triclinic CoSb(PO<sub>4</sub>)<sub>2</sub> (space group No. 2) by r²SCAN+U → mean atoms-in-molecules (AIM) basin volume for Co 10.8 Å3, mean atoms-in-molecules (AIM) basin volume for Sb 12.7 Å3, mean atoms-in-molecules (AIM) basin volume for P 2.8 Å3, mean atoms-in-molecules (AIM) basin volume for O 14.9 Å3
double perovskite Ca<sub>2</sub>CrTaO<sub>6</sub> by r²SCAN+U → mean atoms-in-molecules (AIM) basin volume for Ca 11.3 Å3, mean atoms-in-molecules (AIM) basin volume for Cr 7.6 Å3, mean atoms-in-molecules (AIM) basin volume for Ta 8.8 Å3, mean atoms-in-molecules (AIM) basin volume for O 12.6 Å3
LiAg2US4 (space group P2/m) by DFT-r2SCAN → mean atoms-in-molecules (AIM) basin volume for Li 3.8 Å3, mean atoms-in-molecules (AIM) basin volume for Ag 18.4 Å3, mean atoms-in-molecules (AIM) basin volume for U 18.3 Å3, mean atoms-in-molecules (AIM) basin volume for S 25.0 Å3
orthorhombic MgGa<sub>4</sub>Al<sub>3</sub> (space group No. 51) by DFT-r2SCAN → mean atoms-in-molecules (AIM) basin volume for Mg 6.1 Å3, mean atoms-in-molecules (AIM) basin volume for Ga 21.1 Å3, mean atoms-in-molecules (AIM) basin volume for Al 15.4 Å3
rhombohedral Rb2CePd3F12 (space group R-3m, #166) by DFT-r2SCAN → mean atoms-in-molecules (AIM) basin volume for Rb 28.0 Å3, mean atoms-in-molecules (AIM) basin volume for Ce 15.6 Å3, mean atoms-in-molecules (AIM) basin volume for Pd 18.4 Å3, mean atoms-in-molecules (AIM) basin volume for F 15.6 Å3
orthorhombic Y<sub>3</sub>RuSi<sub>3</sub> (space group No. 62) by DFT-r2SCAN → mean atoms-in-molecules (AIM) basin volume for Y 15.8 Å3, mean atoms-in-molecules (AIM) basin volume for Ru 23.7 Å3, mean atoms-in-molecules (AIM) basin volume for Si 22.9 Å3
BaAt2O7H2 (space group C2/c) by DFT-r2SCAN → mean atoms-in-molecules (AIM) basin volume for Ba 23.4 Å3, mean atoms-in-molecules (AIM) basin volume for At 18.9 Å3, mean atoms-in-molecules (AIM) basin volume for O 16.0 Å3, mean atoms-in-molecules (AIM) basin volume for H 1.6 Å3
monoclinic Cs<sub>2</sub>Li<sub>2</sub>PbBr<sub>6</sub> (space group No. 12) by r²SCAN+rVV10 → mean atoms-in-molecules (AIM) basin volume for Cs 41.5 Å3, mean atoms-in-molecules (AIM) basin volume for Li 4.1 Å3, mean atoms-in-molecules (AIM) basin volume for Pb 25.1 Å3, mean atoms-in-molecules (AIM) basin volume for Br 45.9 Å3
orthorhombic KTl<sub>2</sub>VS<sub>4</sub> (space group No. 31) by r²SCAN+rVV10 → mean atoms-in-molecules (AIM) basin volume for K 22.4 Å3, mean atoms-in-molecules (AIM) basin volume for Tl 32.0 Å3, mean atoms-in-molecules (AIM) basin volume for V 10.0 Å3, mean atoms-in-molecules (AIM) basin volume for S 34.8 Å3
triclinic KAu2UI8 (space group P-1, #2) by r²SCAN+rVV10 → mean atoms-in-molecules (AIM) basin volume for K 22.2 Å3, mean atoms-in-molecules (AIM) basin volume for Au 29.7 Å3, mean atoms-in-molecules (AIM) basin volume for U 20.6 Å3, mean atoms-in-molecules (AIM) basin volume for I 47.0 Å3
tetragonal Cs<sub>3</sub>Ge<sub>2</sub>I<sub>7</sub> (space group No. 139) by r²SCAN+rVV10 → mean atoms-in-molecules (AIM) basin volume for Cs 41.3 Å3, mean atoms-in-molecules (AIM) basin volume for Ge 18.7 Å3, mean atoms-in-molecules (AIM) basin volume for I 49.9 Å3
tetragonal SrY<sub>4</sub>Rh<sub>5</sub> (space group No. 123) by DFT-r2SCAN → mean atoms-in-molecules (AIM) basin volume for Sr 18.1 Å3, mean atoms-in-molecules (AIM) basin volume for Y 14.5 Å3, mean atoms-in-molecules (AIM) basin volume for Rh 26.0 Å3
tetragonal LaMgIn<sub>2</sub> (space group No. 123) by DFT-r2SCAN → mean atoms-in-molecules (AIM) basin volume for La 25.1 Å3, mean atoms-in-molecules (AIM) basin volume for Mg 11.8 Å3, mean atoms-in-molecules (AIM) basin volume for In 35.2 Å3
orthorhombic MnMoN<sub>2</sub> (space group No. 57) by DFT-r2SCAN → mean atoms-in-molecules (AIM) basin volume for Mn 9.0 Å3, mean atoms-in-molecules (AIM) basin volume for Mo 10.6 Å3, mean atoms-in-molecules (AIM) basin volume for N 10.3 Å3
tetragonal Ba<sub>2</sub>Pd<sub>7</sub>ZnP<sub>3</sub> (space group No. 119) by DFT-r2SCAN → mean atoms-in-molecules (AIM) basin volume for Ba 23.0 Å3, mean atoms-in-molecules (AIM) basin volume for Pd 18.5 Å3, mean atoms-in-molecules (AIM) basin volume for Zn 12.1 Å3, mean atoms-in-molecules (AIM) basin volume for P 18.0 Å3
orthorhombic Ba<sub>2</sub>GaBiSb (space group No. 59) by r²SCAN+rVV10 → mean atoms-in-molecules (AIM) basin volume for Ba 30.8 Å3, mean atoms-in-molecules (AIM) basin volume for Ga 25.8 Å3, mean atoms-in-molecules (AIM) basin volume for Bi 48.1 Å3, mean atoms-in-molecules (AIM) basin volume for Sb 53.4 Å3
triclinic K<sub>4</sub>YPu<sub>3</sub>O<sub>12</sub> (space group No. 2) by r²SCAN+U → mean atoms-in-molecules (AIM) basin volume for K 18.2 Å3, mean atoms-in-molecules (AIM) basin volume for Y 12.6 Å3, mean atoms-in-molecules (AIM) basin volume for Pu 14.0 Å3, mean atoms-in-molecules (AIM) basin volume for O 15.1 Å3
tetragonal CaVSi<sub>4</sub>O<sub>10</sub> (space group No. 130) by r²SCAN+U → mean atoms-in-molecules (AIM) basin volume for Ca 12.2 Å3, mean atoms-in-molecules (AIM) basin volume for V 15.6 Å3, mean atoms-in-molecules (AIM) basin volume for Si 2.7 Å3, mean atoms-in-molecules (AIM) basin volume for O 17.0 Å3
hexagonal Zr<sub>6</sub>AgSb<sub>2</sub> (space group No. 189) by DFT-r2SCAN → mean atoms-in-molecules (AIM) basin volume for Zr 18.7 Å3, mean atoms-in-molecules (AIM) basin volume for Ag 26.2 Å3, mean atoms-in-molecules (AIM) basin volume for Sb 31.4 Å3
orthorhombic GaSn<sub>3</sub> (space group No. 63) by DFT-r2SCAN → mean atoms-in-molecules (AIM) basin volume for Ga 20.6 Å3, mean atoms-in-molecules (AIM) basin volume for Sn 28.5 Å3
SbOF3 (space group Imma) by r²SCAN+rVV10 → mean atoms-in-molecules (AIM) basin volume for Sb 9.0 Å3, mean atoms-in-molecules (AIM) basin volume for O 14.7 Å3, mean atoms-in-molecules (AIM) basin volume for F 14.0 Å3
Ca3GeBr8 (space group R-3m) by r²SCAN+rVV10 → mean atoms-in-molecules (AIM) basin volume for Ca 13.6 Å3, mean atoms-in-molecules (AIM) basin volume for Ge 17.9 Å3, mean atoms-in-molecules (AIM) basin volume for Br 39.4 Å3
trigonal KLaMgBr<sub>6</sub> (space group No. 163) by r²SCAN+rVV10 → mean atoms-in-molecules (AIM) basin volume for K 22.1 Å3, mean atoms-in-molecules (AIM) basin volume for La 21.9 Å3, mean atoms-in-molecules (AIM) basin volume for Mg 6.0 Å3, mean atoms-in-molecules (AIM) basin volume for Br 42.8 Å3
YScCF2 (space group P3m1) by DFT-r2SCAN → mean atoms-in-molecules (AIM) basin volume for Y 13.0 Å3, mean atoms-in-molecules (AIM) basin volume for Sc 9.7 Å3, mean atoms-in-molecules (AIM) basin volume for C 18.8 Å3, mean atoms-in-molecules (AIM) basin volume for F 12.6 Å3